{"compound": "Sc2Se2S", "space_group": "C2/m", "method": "r²SCAN", "hole polaron coupling constant (Froehlich alpha)": 1.08, "binding energy E_pol of a hole polaron [meV]": 41, "hole polaron effective mass [mₑ]": 0.59, "effective LO phonon energy ħω_LO [meV]": 37}
{"compound": "Ruddlesden–Popper NaSmTiO4", "space_group": "P4/nmm, no. 129", "method": "r²SCAN", "hole polaron coupling constant (Froehlich alpha)": 7.84, "effective LO phonon energy ħω_LO [meV]": 64}
{"compound": "PtSeS", "space_group": "C2/m", "method": "r²SCAN+rVV10 and r²SCAN", "hole polaron coupling constant (Froehlich alpha)": 0.118, "binding energy E_pol of a hole polaron [meV]": 3.7, "effective LO phonon energy ħω_LO [meV]": 31}
{"compound": "Cd2UO5", "space_group": "C2/c, no. 15", "method": "r²SCAN", "hole polaron coupling constant (Froehlich alpha)": 4.43, "binding energy E_pol of a hole polaron [meV]": 247, "effective LO phonon energy ħω_LO [meV]": 53}